Calculated properties

[DFT-r2SCAN] Ta3W5 (No. 229): volume = 16.5 Å³/atom
[DFT-r2SCAN] Ba4Cu6F19 (I23): volume = 14.4 Å³/atom